First-principles data

[ab initio molecular dynamics (r2SCAN, at a learned potential's melting point)] trigonal Tm2Rh3In in P-3m1, trigonal: heat of fusion by ab initio dynamics = 166.8 kJ/mol, change of volume on melting = 9.0 %, volume of the crystal at the calculated melting point, by ab initio dynamics = 19.11 Å³ per atom, density of the melt at the calculated melting point, by ab initio dynamics = 10.11 g/cm³, mean diffusion coefficient of the melt's atoms at the calculated melting point, by ab initio dynamics = 1.0 10⁻⁵ cm²/s, density of states at the Fermi level of the melt at the calculated melting point, by ab initio dynamics = 0.61 per eV and atom
[hybrid HSE06, quasi-harmonic to first order, at constant pressure, with the electrons' part, if any] CuAu-type InGaAs2: heat capacity at constant pressure at 300 K by HSE06 = 94.4 J/(mol K)
[PBEsol+DMFT] hexagonal Co2Al3 in P63/mmc, hexagonal, under an applied pressure of 6 GPa: electronic heat capacity coefficient γ = 14.180 mJ/(mol K²)
[r2SCAN meta-GGA] monoclinic MgTi5N6 in C2/m, monoclinic: energy above hull = 0.0 meV/atom, cohesive energy = 6.32 eV/atom, states at Fermi level = 0.34 per eV per atom, unenhanced Sommerfeld coefficient = 9.5 mJ/(mol K²), density = 5.07 g/cm³
[r2SCAN+rVV10] rhombohedral Ta4MoSe10 in R3m, rhombohedral: energy above hull = 11 meV/atom, cohesive energy = 5.32 eV/atom, states at Fermi level = 0.39 per eV per atom, unenhanced Sommerfeld coefficient = 13.8 mJ/(mol K²), density = 8.12 g/cm³, formation energy with spin-orbit coupling = -0.892 eV/atom
[r2SCAN meta-GGA] orthorhombic Ni14RhZn in Amm2, orthorhombic: energy above hull = 50 meV/atom, cohesive energy = 4.51 eV/atom, states at Fermi level = 1.13 per eV per atom, unenhanced Sommerfeld coefficient = 42.7 mJ/(mol K²), density = 9.41 g/cm³
[r2SCAN meta-GGA] trigonal Np2Se in P-3m1, trigonal: energy above hull = 151 meV/atom, cohesive energy = 4.80 eV/atom, states at Fermi level = 0.32 per eV per atom, unenhanced Sommerfeld coefficient = 2.25 mJ/(mol K²), density = 15.41 g/cm³, formation energy with spin-orbit coupling = -1.010 eV/atom
[PBEsol+DMFT] orthorhombic Ni2PdS4 in Cmmm, orthorhombic, under an applied pressure of 3 GPa: electronic heat capacity coefficient γ = 11.830 mJ/(mol K²)
[r2SCAN meta-GGA] tetragonal Ca2ScPt7Ge3 in I-4m2, tetragonal: energy above hull = 0.0 meV/atom, cohesive energy = 5.56 eV/atom, states at Fermi level = 0.29 per eV per atom, unenhanced Sommerfeld coefficient = 9.0 mJ/(mol K²), density = 11.97 g/cm³, formation energy with spin-orbit coupling = -0.946 eV/atom
[r2SCAN+U] orthorhombic Ba2Co(SeO3)2Cl2 in Pnnm, orthorhombic: isochoric heat capacity (50 K) = 81 J/(mol K), isochoric heat capacity (100 K) = 161 J/(mol K), isochoric heat capacity (200 K) = 233 J/(mol K), isochoric heat capacity (298 K) = 268 J/(mol K), isochoric heat capacity (600 K) = 306 J/(mol K), isochoric heat capacity (1000 K) = 317 J/(mol K)
[PBEsol+DMFT] Cr2Fe in P-3m1: electronic heat capacity coefficient γ = 42.57 mJ/(mol K²)
[PBEsol+DMFT] tetragonal TmCo2Ge2 (100) in I4/mmm, tetragonal, film thickness 3.9 Å: electronic heat capacity coefficient γ = 13.920 mJ/(mol K²)
[r2SCAN, harmonic, at constant volume] tetragonal CoCu3Al4 in P4/mmm, tetragonal: harmonic heat capacity at 298 K by r2SCAN = 179.2 J/(mol K)
[r2SCAN+rVV10] rhombohedral SnGeO3 in R-3, rhombohedral: isochoric heat capacity (50 K) = 15.0 J/(mol K), isochoric heat capacity (100 K) = 37.5 J/(mol K), isochoric heat capacity (200 K) = 72.0 J/(mol K), isochoric heat capacity (298 K) = 92.5 J/(mol K), isochoric heat capacity (600 K) = 114.5 J/(mol K), isochoric heat capacity (1000 K) = 121.0 J/(mol K)
[r2SCAN+DMFT at 600 K with a fixed double counting] tetragonal Ti5Co6Ni2Cu2In5 in I-4m2, tetragonal, double counting: fixed, bands: r2scan, kelvin: 600: magnetic ions' share of the states at the poorer edge of the gap by DMFT, taken as 0 if there is no gap or a wide band sets it = 0.00 %, electronic heat capacity coefficient by DMFT = 70 mJ/(mol K²)
[r2SCAN meta-GGA] orthorhombic VCuZn6 in Amm2, orthorhombic: energy above hull = 68 meV/atom, cohesive energy = 2.20 eV/atom, states at Fermi level = 0.27 per eV per atom, unenhanced Sommerfeld coefficient = 5.12 mJ/(mol K²), density = 7.63 g/cm³
[r2SCAN meta-GGA] monoclinic MgAg2Zn3 in C2/m, monoclinic: energy above hull = 48 meV/atom, cohesive energy = 2.04 eV/atom, states at Fermi level = 0.23 per eV per atom, unenhanced Sommerfeld coefficient = 3.30 mJ/(mol K²), density = 7.61 g/cm³
[PBEsol+DMFT] rhombohedral HfNb3O8 in R-3m, rhombohedral, biaxially strained by +2% in the (0001) plane (remark: doubtful: the run may have ended in a false, metastable or unconverged electronic or spin state): electronic heat capacity coefficient γ = 36.41 mJ/(mol K²)
[r2SCAN meta-GGA] Chevrel-phase LaMo6S8: isochoric heat capacity (50 K) = 58 J/(mol K), isochoric heat capacity (100 K) = 164 J/(mol K), isochoric heat capacity (200 K) = 288 J/(mol K), isochoric heat capacity (298 K) = 330 J/(mol K), isochoric heat capacity (600 K) = 363 J/(mol K), isochoric heat capacity (1000 K) = 370 J/(mol K)
[r2SCAN+rVV10] amorphous AsTeS (atomic ratio As:Te:S = 5:58:37) (remark: a learned potential made the glass): vibrational entropy at 300 K = 5.30 k_B per atom, zero-point energy = 25.6 meV/atom
[r2SCAN meta-GGA] monoclinic Sc3Rh7As4 in C2/m, monoclinic: energy above hull = 1 meV/atom, cohesive energy = 5.33 eV/atom, states at Fermi level = 0.57 per eV per atom, unenhanced Sommerfeld coefficient = 18.8 mJ/(mol K²), density = 8.68 g/cm³
[r2SCAN meta-GGA] low-temperature LaIr2Si2, temperature: 2300, phases: both: change of enthalpy from crystal to melt at 2300 K, by ab initio dynamics = 202.5 kJ/mol, change of volume from crystal to melt at 2300 K, by ab initio dynamics = 9.3 %, density of the melt at 2300 K, by ab initio dynamics = 9.15 g/cm³, density of states at the Fermi level of the melt at 2300 K, by ab initio dynamics = 0.55 per eV and atom, volume of the crystal at 2300 K, by ab initio dynamics = 19.23 Å³ per atom
[PBEsol, harmonic, at constant volume] orthorhombic GaSe in Pbca, orthorhombic: harmonic heat capacity at 298 K by PBEsol = 47.2 J/(mol K); vs lab value: GaSe (phase not stated): heat capacity 11.594 cal/(mol K) (298 K)
[r2SCAN meta-GGA] tetragonal Mg2GeS4 in I-42m, tetragonal: vibrational entropy (50 K) = 19.6 J/(mol K), vibrational entropy (100 K) = 58.8 J/(mol K), vibrational entropy (200 K) = 133.7 J/(mol K), vibrational entropy (298 K) = 190.4 J/(mol K), vibrational entropy (600 K) = 304.5 J/(mol K), vibrational entropy (1000 K) = 391.3 J/(mol K)
[r2SCAN meta-GGA] tetragonal TmMn4Al8 in I4/mmm, tetragonal: energy above hull = 0.0 meV/atom, states at Fermi level = 0.28 per eV per atom, unenhanced Sommerfeld coefficient = 8.6 mJ/(mol K²), density = 5.05 g/cm³, net moment without 4f moments = 0.00 μB per formula unit
[PET-MAD, harmonic, at constant volume, on a structure that the potential relaxed and DFT didn't] monoclinic Zn2ZrTiTe6 in Pm, monoclinic: harmonic heat capacity at 298 K by a learned potential = 241 J/(mol K)
[r2SCAN meta-GGA] V5W2Mo5 in C2/m: energy above hull = 15 meV/atom, cohesive energy = 5.73 eV/atom, states at Fermi level = 0.59 per eV per atom, unenhanced Sommerfeld coefficient = 16.8 mJ/(mol K²), density = 10.43 g/cm³, formation energy with spin-orbit coupling = -0.105 eV/atom
[r2SCAN meta-GGA] rhombohedral Sc8P3OS3 in R-3m, rhombohedral: energy above hull = 100 meV/atom, cohesive energy = 5.51 eV/atom, states at Fermi level = 0.41 per eV per atom, unenhanced Sommerfeld coefficient = 14.4 mJ/(mol K²), density = 3.42 g/cm³
[r2SCAN meta-GGA] ZrNb2Ge in Cmcm: energy above hull = 28 meV/atom, cohesive energy = 6.16 eV/atom, states at Fermi level = 0.53 per eV per atom, unenhanced Sommerfeld coefficient = 5.00 mJ/(mol K²), density = 7.83 g/cm³
[r2SCAN meta-GGA] tetragonal Y5MgGa4 in P4/mmm, tetragonal: energy above hull = 109 meV/atom, cohesive energy = 3.91 eV/atom, states at Fermi level = 0.47 per eV per atom, unenhanced Sommerfeld coefficient = 11.2 mJ/(mol K²), density = 5.26 g/cm³
[r2SCAN meta-GGA] CaSiO3-walstromite: vibrational entropy (50 K) = 4.0 J/(mol K), vibrational entropy (100 K) = 18.0 J/(mol K), vibrational entropy (200 K) = 52.0 J/(mol K), vibrational entropy (298 K) = 82.0 J/(mol K), vibrational entropy (600 K) = 151.0 J/(mol K), vibrational entropy (1000 K) = 209.5 J/(mol K); vs lab value: standard entropy 82 J/(mol K) (wollastonite, 298.15 K, calorimetry)
[r2SCAN meta-GGA] Sr2PtGe in P21/m: energy above hull = 21 meV/atom, cohesive energy = 4.11 eV/atom, states at Fermi level = 0.25 per eV per atom, unenhanced Sommerfeld coefficient = 2.36 mJ/(mol K²), density = 6.45 g/cm³, formation energy with spin-orbit coupling = -0.802 eV/atom